{"compound": "Mn3Fe", "space_group": "Pmmm", "method": "r2SCAN meta-GGA", "reflectance dip wavelength [nm]": 470, "reflectivity at the dip wavelength [%]": 51}
{"compound": "BaCdGe", "space_group": "#194", "method": "r2SCAN meta-GGA", "reflectance dip wavelength [nm]": 480, "reflectivity at the dip wavelength [%]": 37}
{"compound": "CoNiSi4", "space_group": "#166", "method": "r2SCAN meta-GGA", "reflectance dip wavelength [nm]": 700, "reflectivity at the dip wavelength [%]": 28}
{"compound": "GdP2Tc2", "space_group": "#139", "method": "r2SCAN meta-GGA", "reflectance dip wavelength [nm]": 740, "reflectivity at the dip wavelength [%]": 41}
{"compound": "GaMgPdY", "space_group": "#216", "method": "r2SCAN meta-GGA", "reflectance dip wavelength [nm]": 530, "reflectivity at the dip wavelength [%]": 36}
{"compound": "Al3GaNiY", "space_group": "#63", "method": "r2SCAN meta-GGA", "reflectance dip wavelength [nm]": 420, "reflectivity at the dip wavelength [%]": 55}
{"compound": "AgGaSr2", "space_group": "#11", "method": "r2SCAN meta-GGA", "reflectance dip wavelength [nm]": 450, "reflectivity at the dip wavelength [%]": 40}
{"compound": "InIrLa2", "space_group": "#63", "method": "r2SCAN meta-GGA", "reflectance dip wavelength [nm]": 520, "reflectivity at the dip wavelength [%]": 39}
{"compound": "PdSeTe2Y4", "space_group": "#10", "method": "r2SCAN+rVV10", "reflectance dip wavelength [nm]": 540, "reflectivity at the dip wavelength [%]": 24}
{"compound": "Ag4In2LaMg", "space_group": "#166", "method": "r2SCAN meta-GGA", "reflectance dip wavelength [nm]": 520, "reflectivity at the dip wavelength [%]": 51}
{"compound": "BaPd2Zn2", "space_group": "#139", "method": "r2SCAN meta-GGA", "reflectance dip wavelength [nm]": 430, "reflectivity at the dip wavelength [%]": 41}
{"compound": "HfN6Ti4", "space_group": "#63", "method": "r2SCAN meta-GGA", "reflectance dip wavelength [nm]": 690, "reflectivity at the dip wavelength [%]": 16}
{"compound": "Mg3Pd4Zn4", "space_group": "#139", "method": "r2SCAN meta-GGA", "reflectance dip wavelength [nm]": 410, "reflectivity at the dip wavelength [%]": 39}
{"compound": "CuSc2Zn16", "space_group": "#160", "method": "r2SCAN meta-GGA", "reflectance dip wavelength [nm]": 610, "reflectivity at the dip wavelength [%]": 54}
{"compound": "La3NiPt2Zn3", "space_group": "#189", "method": "r2SCAN meta-GGA", "reflectance dip wavelength [nm]": 390, "reflectivity at the dip wavelength [%]": 41}
{"compound": "Fe4NbPt", "space_group": "#216", "method": "r2SCAN meta-GGA", "reflectance dip wavelength [nm]": 400, "reflectivity at the dip wavelength [%]": 50}
{"compound": "CaZn3Ga2", "space_group": "C2/m", "method": "r2SCAN meta-GGA", "reflectance dip wavelength [nm]": 540, "reflectivity at the dip wavelength [%]": 59}
{"compound": "AlCaGaZn2", "space_group": "#119", "method": "r2SCAN meta-GGA", "reflectance dip wavelength [nm]": 460, "reflectivity at the dip wavelength [%]": 51}
{"compound": "AlCa2Rh2", "space_group": "#71", "method": "r2SCAN meta-GGA", "reflectance dip wavelength [nm]": 430, "reflectivity at the dip wavelength [%]": 44}
{"compound": "HfPt6Sn", "space_group": "#123", "method": "r2SCAN meta-GGA", "reflectance dip wavelength [nm]": 550, "reflectivity at the dip wavelength [%]": 54}
{"compound": "CNTi6", "space_group": "#163", "method": "r2SCAN meta-GGA", "reflectance dip wavelength [nm]": 390, "reflectivity at the dip wavelength [%]": 43}
{"compound": "MgPd4GaAl2", "space_group": "R-3m", "method": "r2SCAN meta-GGA", "reflectance dip wavelength [nm]": 480, "reflectivity at the dip wavelength [%]": 27}